Calculated properties

Task: estimate the r2SCAN, against HSE06's band edges result for a substitutional Hf impurity at the Mo site (HfMo) in MoN3Y (C2/c).
Answer: position of the defect's donor level below E_CBM 1.53 eV, energy of the defect's acceptor level (E_VBM = 0) 1.45 eV and deepest defect level measured from the nearest band edge 1.45 eV

Task: estimate the r2SCAN, against HSE06's band edges result for a substitutional Pb impurity at the Ti site (PbTi) in BaO12Sr3Ti4 (I4mm).
Answer: position of the defect's donor level below E_CBM 3.13 eV, energy of the defect's acceptor level (E_VBM = 0) 3.08 eV and deepest defect level measured from the nearest band edge 0.26 eV